First-principles data

## PdSnZr [Pnma, No. 62]
PET-OMAD-S (machine-learned potential) results
conventional cell volume: 229.8 Å³
number of formula units Z: 4

## Al₃AsP₂ [P3m1, No. 156]
GFN1-xTB (tight binding) results
conventional cell volume (6 atoms): 128.8 Å³

## Au2Mn [I4/mmm]
DFT (PBEsol) results
unit cell volume (6 atoms): 95.81 Å³

## La₂O₄Pb [Cmcm, No. 63]
DFT (PBEsol) results
volume of the unit cell: 489.0 Å³
number of formula units Z: 4

## PbSn9 [C2]
PBE+D3(BJ) results
volume of the conventional unit cell: 568.8 Å³
number of atoms in the cell: 20

## Co21NiPt2 [Immm]
EAM (force field) results
volume of the conventional unit cell (Z = 2): 544.8 Å³

## SrSi2 [P63/mmc]
PET-OMat-S (machine-learned potential) results
cell volume V (Z = 2): 141.1 Å³

## 8H-SiC [P63mc]
PET-OMat-S (machine-learned potential) results
volume of the conventional unit cell (16 atoms): 167.7 Å³

## CsCl-type CaHg [Pm-3m, No. 221]
PBE+D3 results
unit cell volume: 52.73 Å³
number of atoms in the cell: 2

## Cl₄FeMn [R-3m, No. 166]
r²SCAN+U+rVV10 results
unit cell volume (hexagonal axes, 18 atoms): 399.4 Å³
volume per atom: 22.19 Å³

## rutile SnO2 [P42/mnm]
DFT (PBE) results
cell volume V (Z = 2): 75.69 Å³

## AgAl₄F₂₄Na₁₁ [R3, No. 146]
r2SCAN meta-GGA results
cell volume V (hexagonal axes): 1430 Å³
number of atoms in the cell: 120
volume per atom: 11.92 Å³

## Cl₂CsK [R-3m, No. 166]
MS2 results
unit cell volume (hexagonal axes): 438.8 Å³
number of formula units Z: 3

## Fe₂IrNi₂ [Pmmm, No. 47]
r2SCAN meta-GGA results
unit cell volume: 961.6 Å³
number of atoms in the cell: 80

## In₃Sb₃Ti₁₀ [P-62m, No. 189]
r2SCAN meta-GGA results
volume of the unit cell (Z = 1): 302.2 Å³
volume per atom: 18.89 Å³

## InPb₂Rh₃ [P6/mmm, No. 191]
r²SCAN+rVV10 results
volume of the conventional unit cell (Z = 2): 242.5 Å³